First-principles data

r2SCAN gives Hf3BSe3 (space group P21/m) a d_NN(Hf–B) of 2.36 Å and a d_NN(Hf–Se) of 2.63 Å.